Computed values

1. CsCl-type HfCo: DFT-PBEsol (remark: doubtful) net moment per formula unit 0.61 μB
2. RbICl in C2/m, monoclinic: DFT-PBE net moment per formula unit 0.00 μB
3. SrGe6 in Cmcm: DFT-r2SCAN net magnetic moment 0.00 μB/formula unit
4. Ba3Si4Se in I4/mcm, tetragonal: DFT-r2SCAN total magnetic moment 0.00 μB/formula unit
5. CuIn2Al2F15 in P-1, triclinic: r2SCAN+rVV10 net magnetic moment 0.00 μB per formula unit
6. EuCu2Sb2 in P4/nmm: DFT-r2SCAN total magnetic moment 0.00 μB per formula unit
7. AgCr2As2S4 in P3m1: DFT-r2SCAN (remark: the magnetic order is undecided) total spin moment 5.55 μB/formula unit
8. PuRu2Si2 in I4/mmm, tetragonal: DFT-r2SCAN total magnetic moment 0.00 μB per formula unit
9. AgMg2GaSe4 in Pmn2_1, orthorhombic: DFT-HSE06 total magnetic moment per formula unit 0.00 Bohr magnetons
10. K2CaPbO4 in C2/m, monoclinic: DFT-r2SCAN magnetic moment per formula unit 0.00 μB
11. NaCrTiO4 in P2_1/c, monoclinic: DFT-r2SCAN total magnetic moment 0.00 μB per formula unit
12. CaPt2AuSi in P4/nmm, tetragonal: DFT-r2SCAN total magnetic moment per formula unit 0.00 μB